Formula; Space group; Theory; Remark; Result
TcClF₃; P4₂/mnm; r2SCAN+rVV10; -; "unit-cell volume 354.2 Å³; number of formula units Z 4; volume per atom 17.71 Å³"
rhombohedral barium titanate; R3m; PBEsol; -; unit-cell volume (hexagonal axes, 15 atoms) 190.4 Å³
TiNbCAs; R3m; PBE; -; unit-cell volume (hexagonal axes, Z = 3) 169.0 Å³
CuNi₆Fe; P4/mmm; HSE06; doubtful; "unit-cell volume 89.94 Å³; number of formula units Z 1"